First-principles data

| compound | symmetry | case | theory | calculated energy band gap [eV] | lab value |
|---|---|---|---|---|---|
| N2 V1 W1 | P6̄m2 | same cell size and shape as TaVN₂ | LDA | 0.00 | - |
| Ga1 H4 K1 | Pnma | - | r2SCAN | 5.57 | - |
| Cl7 H4 O2 P3 | P1 | - | r2SCAN+D4 | 4.15 | - |
| Al2 Ga1 In1 O6 | R3 | pressure: 4 GPa | HSE06@PBE | 4.82 | - |
| Cd1 Mg1 Te2 | P4̄m2 | - | HSE06@PBE | 2.27 | - |
| Al4As3Sb | Amm2 | - | PBE | 0.71 | - |
| C4 K3 Pt2 Rb1 | P2₁/m | - | HSE06 | 1.68 | - |
| Be2 F8 K3 Na1 | P3̄m1 | - | HSE06 | 9.42 | - |
| Mg2 Si1 | Fm3̄m | - | DD-r2SCANH | 0.70 | band gap 0.77 eV (antifluorite, 0 K) |
| Bi2 Ca1 Ce1 O6 | P1̄ | - | r2SCAN | 1.89 | - |
| Al1 N1 | - | - | r2SCANh | 5.67 | band gap 6.23 eV (wurtzite) |
| Ag4 Al1 Ca4 | I4/mmm | - | PBEsol | 0.00 | - |
| SrLaO2I | Cmcm | - | HSE06 | 4.56 | - |
| Pd1 Pt1 S2 Te2 | Pm | +1.6% biaxial strain in (001), no Poisson relaxation | optB88-vdW | 0.00 | - |
| BiAsO3 | Cc | - | G0W0 with spin-orbit coupling | 4.18 | - |
| Ca1 Cd1 Cl2 H2 O2 | P3m1 | 1:1 superlattice | PBEsol | 3.17 | - |